As₄SeS₂ (R3̄m)
functional: DFT-LDA
theoretical band gap: 0.00 eV